orthorhombic ordered SnAs0.5P0.5 (#38)
functional: r2SCAN
resistivity times mean free path along worst axis: 78.4 ×10⁻¹⁶ Ω m²

monoclinic La-Co-Pd compound La4CoPd (#15)
functional: r2SCAN
resistivity times mean free path along worst axis: 25.1 ×10⁻¹⁶ Ω m²
spin polarisation of current: 3 %

monoclinic Ba-Zn-In compound Ba2ZnIn2 (#12)
functional: r2SCAN
resistivity times mean free path along worst axis: 42.9 ×10⁻¹⁶ Ω m²

Y3AgIn3 (C2/m)
functional: r2SCAN
resistivity times mean free path along worst axis: 42.5 ×10⁻¹⁶ Ω m²

tetragonal Mg-Ag compound Mg5Ag (#123)
functional: r2SCAN
resistivity times mean free path along worst axis: 11.1 ×10⁻¹⁶ Ω m²

Sr2GaBi4 (I4/mmm)
functional: r²SCAN+rVV10
resistivity times mean free path along worst axis: 66.3 ×10⁻¹⁶ Ω m²

Sr3CuAg (C2/m)
functional: r2SCAN
resistivity times mean free path along worst axis: 42.1 ×10⁻¹⁶ Ω m²

tetragonal Cr-Zn compound CrZn4 (#87)
functional: r2SCAN
resistivity times mean free path along worst axis: 12.8 ×10⁻¹⁶ Ω m²
spin polarisation of current: -15 %

tetragonal Y-Cu-Ag compound Y2Cu3Ag (#99)
functional: r2SCAN
resistivity times mean free path along worst axis: 25.4 ×10⁻¹⁶ Ω m²

Zr2IrIn (P4/mmm)
functional: r2SCAN
resistivity times mean free path along worst axis: 38.7 ×10⁻¹⁶ Ω m²

Pd6CuTe (C2/m)
functional: r2SCAN
resistivity times mean free path along worst axis: 21.9 ×10⁻¹⁶ Ω m²

hexagonal Sc-Rh-Pd-Sn compound Sc3RhPd2Sn3 (#189)
functional: r2SCAN
resistivity times mean free path along worst axis: 229 ×10⁻¹⁶ Ω m²

Ca2GaSi2 (C2/m)
functional: r2SCAN
resistivity times mean free path along worst axis: 57.9 ×10⁻¹⁶ Ω m²

monoclinic Sc-Ni compound Sc5Ni (#12)
functional: r2SCAN
resistivity times mean free path along worst axis: 27.6 ×10⁻¹⁶ Ω m²
spin polarisation of current: -4 %

tetragonal Ca-Rh-Ag compound Ca2RhAg (#123)
functional: r2SCAN
resistivity times mean free path along worst axis: 20.4 ×10⁻¹⁶ Ω m²

rhombohedral Ru-Rh-Pt compound RuRh2Pt (#166)
functional: r2SCAN
resistivity times mean free path along worst axis: 9.26 ×10⁻¹⁶ Ω m²

hexagonal Ba-Sr-In-Sn compound BaSrIn2Sn2 (#194)
functional: r2SCAN
resistivity times mean free path along worst axis: 206 ×10⁻¹⁶ Ω m²

orthorhombic Y-Al compound Y2Al3 (#64)
functional: r2SCAN
resistivity times mean free path along worst axis: 33.2 ×10⁻¹⁶ Ω m²

Ba8RhPd2Pt (Cmmm)
functional: r2SCAN
resistivity times mean free path along worst axis: 66.6 ×10⁻¹⁶ Ω m²

rhombohedral manganese rhodium sulfide Mn3RhS6 (#148)
functional: r2SCAN
resistivity times mean free path along worst axis: 54.7 ×10⁻¹⁶ Ω m²

trigonal AgPtSbO6 (#163)
functional: r2SCAN
resistivity times mean free path along worst axis: 141 ×10⁻¹⁶ Ω m²

monoclinic AuSc6Se3S2 (#12)
functional: r2SCAN
resistivity times mean free path along worst axis: 35.4 ×10⁻¹⁶ Ω m²

trigonal Nb4Ge2CN (#164)
functional: r2SCAN
resistivity times mean free path along worst axis: 14.6 ×10⁻¹⁶ Ω m²

orthorhombic Mg-In-Sn compound Mg3In2Sn (#65)
functional: r2SCAN
resistivity times mean free path along worst axis: 10.4 ×10⁻¹⁶ Ω m²

orthorhombic Ni2GeSe3 (#44)
functional: r2SCAN
resistivity times mean free path along worst axis: 38.0 ×10⁻¹⁶ Ω m²

tetragonal calcium scandium rhodium phosphide Ca2ScRh7P3 (#119)
functional: r2SCAN
resistivity times mean free path along worst axis: 54.1 ×10⁻¹⁶ Ω m²

orthorhombic Ba-Pt-Cu-Ga compound BaPtCuGa5 (#44)
functional: r2SCAN
resistivity times mean free path along worst axis: 20.6 ×10⁻¹⁶ Ω m²

TmCoC2 (Amm2)
functional: r2SCAN
resistivity times mean free path along worst axis: 31.8 ×10⁻¹⁶ Ω m²

hexagonal Hf4SiN3 (#194)
functional: r2SCAN
resistivity times mean free path along worst axis: 13.3 ×10⁻¹⁶ Ω m²

hexagonal Ag-Bi compound AgBi (#194)
functional: r²SCAN+rVV10
resistivity times mean free path along worst axis: 10.4 ×10⁻¹⁶ Ω m²

tetragonal V-Ru-Ir compound V5Ru2Ir (#139)
functional: r2SCAN
resistivity times mean free path along worst axis: 11.8 ×10⁻¹⁶ Ω m²
spin polarisation of current: 19 %

monoclinic calcium rhodium germanide Ca8Rh2Ge (#8)
functional: r2SCAN
resistivity times mean free path along worst axis: 47.8 ×10⁻¹⁶ Ω m²